DFT results

When CoIr (No. 62) is calculated with DFT (r2SCAN), the partial DOS of Co 3d states at EF per eV and Co atom is 0.99 and the partial DOS of Ir 5d states at EF per eV and Ir atom is 1.08.
We ran PET-OMat-S (machine-learned potential) on TiIrCuAl5 (P3m1) and found that its bulk modulus is 120 GPa.
We ran DFT (r2SCAN) on GdPdAuSi2 (No. 119) and found that its nearest-neighbour Si–Si distance is 2.31 Å, its shortest Au–Si bond length is 2.51 Å, its shortest Pd–Si bond length is 2.51 Å and its shortest Gd–Si bond length is 3.18 Å.
We ran DFT (r2SCAN) on LaAgZnGe2 (No. 119) and found that its bare conduction-electron plasma energy Ep is 4.32 eV, its minimum unscreened ħω_p over polarizations is 3.88 eV, its lowest bulk plasmon energy is 13.51 eV, its solar absorptivity of the opaque material is 46 %, its T_vis of a 10 nm film is 24 % and its hyperbolic bandwidth is 0.00 eV.
When La2InGe (No. 38) is calculated with DFT (r2SCAN), the shortest In–Ge bond length is 2.80 Å and the shortest La–Ge bond length is 3.26 Å.
We ran r2SCAN shifted to the HSE06 gap+SOC on Ca2PbMgTe4 (No. 10) and found that its theoretical optical absorption onset relative to Eg is 0.12 eV, its lowest photon energy with direct absorption coefficient α_dir ≥ 10 μm⁻¹ is 2.44 eV, its direct contribution to the absorption coefficient at 589 nm is 0.00 per μm and its limiting efficiency of a 0.5-micrometre-thick solar cell based on the direct absorption spectrum is 18.2 %.
We ran r2SCAN+SOC on p-type carriers in CdCl2-type cadmium bromide and found that its Seebeck coefficient at 900 K and a carrier concentration of 1e+18 cm⁻³ is 853 μV K⁻¹, its Seebeck coefficient at 900 K and a carrier concentration of 1e+19 cm⁻³ is 655 μV K⁻¹, its Seebeck coefficient at 900 K and a carrier concentration of 1e+20 cm⁻³ is 457 μV K⁻¹ and its Seebeck coefficient at 900 K and a carrier concentration of 1e+21 cm⁻³ is 259 μV K⁻¹.
We ran r2SCAN+D4+SOC on an isolated sheet of InBi2Se4 (No. 166) (2-layer-thick film) and found that its cleavage energy Ecl is 0.28 J m-2.
When Cs2Au2ThSe4 (C2/m) is calculated with DFT (r2SCAN), the r²SCAN energy gap without spin-orbit interaction is 1.26 eV.
We ran Meep, on r2SCAN with the gap of HSE06 on Nd2Cd6O9 (No. 162) and found that its wire-grid polarisation extinction ratio for 193 nm light is 14.6 dB and its transmission of the wire grid at 193 nm is 45 %.
We ran DFT (r2SCAN) on Ca4GeS5 (No. 79) and found that its B/G is 1.56, its speed of longitudinal sound waves is 6.10 km s⁻¹, its S-wave velocity VS is 3.59 km s⁻¹, its mean sound speed is 3.98 km s⁻¹, its Debye temperature is 418 K and its theoretical minimum κL is 0.92 W m⁻¹ K⁻¹.
When Sr2Fe2BiPN (No. 8) is calculated with hybrid DFT (HSE06), the theoretical bandgap is 0.00 eV.
We ran DFT (r2SCAN) on CaFe2In9 (P6/mmm) and found that its net magnetic moment μ is 0.00 μB/atom.
We ran MS0 on the (001) surface plane of Ir2Rh (No. 139) (11.4-Å-thick slab) and found that its near-Fermi-level density of states (DOS, window half-width ≈ 0.2 eV) is 1.114 states/eV per atom.
We ran DFT (r2SCAN) on TaMn4Ru (F-43m) and found that its Ta local moment is 0.04 μB and its Ru local moment is 0.14 μB.
We ran r2SCAN with the coupling to phonons on Sc4BS3 (No. 166) (spin-orbit: if heavy) and found that its linear specific heat coefficient γel (r2SCAN, incl. any SOC correction) is 35.59 mJ/(mol K²).
We ran hybrid DFT (HSE06) on a random solid solution of ZnO0.938Te0.062 (No. 186) and found that its theoretical bandgap is 0.95 eV.
We ran r2SCAN+SOC on p-type carriers in SrMgGe2O6 (No. 15) (remark: The holes are so heavy that they may hop rather than move in bands, which the calculation assumes) and found that its Seebeck coefficient at 600 K and a carrier concentration of 1e+18 cm⁻³ is 823 μV K⁻¹, its Seebeck coefficient at 600 K and a carrier concentration of 1e+19 cm⁻³ is 625 μV K⁻¹, its Seebeck coefficient at 600 K and a carrier concentration of 1e+20 cm⁻³ is 426 μV K⁻¹ and its Seebeck coefficient at 600 K and a carrier concentration of 1e+21 cm⁻³ is 227 μV K⁻¹.
When niobium tetrachloride (No. 12) is calculated with r2SCAN+rVV10, the κL along the highest-κ direction at room temperature (r2SCAN, BTE) is 6.68 W m⁻¹ K⁻¹.
We ran r2SCAN+rVV10 on the Bi (0001)/ZrSi2 (001) interface and found that its work of separation (WoS) is 0.80 J m-2, its adhesion energy Wad (capped at twice the metal's surface energy) is 0.62 J m-2, its contact angle θ is 0 ° and its interface spacing is 2.45 Å.
We ran DFT (r2SCAN) on Ca2AuGa (No. 38) and found that its shear modulus is 12.8 GPa, its Young's modulus is 35.0 GPa, its Poisson's ratio (μ) is 0.36, its mass density is 5.59 g/cm3, its bulk modulus of elasticity is 39.3 GPa and its Ranganathan–Ostoja-Starzewski anisotropy index is 3.5.
When CsAg3Br4 (No. 221) is calculated with DFT (LDA), the transverse sound velocity vt of the polycrystalline aggregate is 1.312 km s⁻¹ and the elastic-constant Debye temperature TD is 146.2 K.
When Ba2CaAu (Pmmn) (-1.6% biaxial strain in the (100) plane) is calculated with DFT (r2SCAN), the cell volume per atom is 44.0 Å^3/atom.
When Sc2Mg2Ru (No. 139) is calculated with DFT (r2SCAN), the enthalpy of formation is -0.35 eV atom⁻¹.
When rock salt silver fluoride (No. 225) is calculated with DFT (r2SCAN), the enthalpy of formation is -1.14 eV atom⁻¹. Experiment gives AgF (Fm-3m) a formation enthalpy of -202.92 kJ/mol (298 K).
When ordered Hg0.5Zn0.5Se (No. 156) is calculated with PET-OMAD-S (machine-learned potential), the cell volume per atom is 25.5 Å^3/atom.
When MgAu2Zn4 (No. 136) is calculated with DFT (r2SCAN), the N(EF) with SOC is 0.23 per eV per atom.
When Sr2La2O2Te3 (No. 12) is calculated with DFT (r2SCAN), the lowest optical-branch frequency at the BZ center (negative for an imaginary mode) is 56.93 cm^-1, the average electronic part of the relative permittivity is 5.900 and the n_avg (long-wavelength limit, mean over directions) is 2.429.
We ran DFT (r2SCAN) on an excess electron self-trapped as a small polaron in LiGeSe2 (No. 2) (remark: no self-trapped carrier was found) and found that its energy gain of the trapped state over the delocalized state is 0.00 eV.
We ran DFT (PBEsol) on Cd3NiAu2 (No. 123) and found that its near-Fermi-level density of states (DOS, window half-width ≈ 0.4 eV) is 0.389 states/eV per atom.
We ran DFT (r2SCAN) on La5NiGe2 (Pbam) and found that its EFG tensor eigenvalue Vzz for Ni is 3.51 ×10²¹ V/m², its Ni quadrupolar asymmetry parameter ηQ is 0.92, its absolute value of eQV_zz/h at the nickel nucleus is 13.7 MHz, its Ni NQR frequency ν_NQR (highest line) is 7.77 MHz, its EFG tensor eigenvalue Vzz for Ge is -3.91 ×10²¹ V/m² and its Ge quadrupolar asymmetry parameter ηQ is 0.71.
We ran DFT (r2SCAN) on Ca2PO3N (No. 62) and found that its enthalpy of formation is -2.65 eV atom⁻¹.